| formula | space group | method | energy of formation [eV per atom] |
|---|---|---|---|
| La3Zr2N4 | P-3m1 | PET-OMAD-S (machine-learned potential) | -1.37 |
| Si3Ge | C2/m | DFT-PBEsol | 0.02 |
| Th3RuTe2 | C2/m | r2SCAN+rVV10 | -1.09 |
| CsBi2Cl7 | Cmmm | r2SCAN+rVV10 | -1.46 |
| Cu6GeSi2S9 | Imm2 | DFT-r2SCAN | -0.50 |
| Cs4RbCa3Br12 | Im-3m | r2SCAN+rVV10 | -2.01 |
| TaRuIrRh | Pmmm | LAK | -0.57 |
| CaPt2InSi | P4/nmm | DFT-r2SCAN | -0.96 |